DFT results

formula & symmetry & functional & high-frequency dielectric constant & optical index n & double refraction & below-bandgap Fresnel reflectance & electronic polarisability [Å³ per formula unit] \\
\hline
TlMnZrF7 & Cmcm & HSE06 & 2.52 & 1.59 & 0.019 & 0.051 & 12.2 \\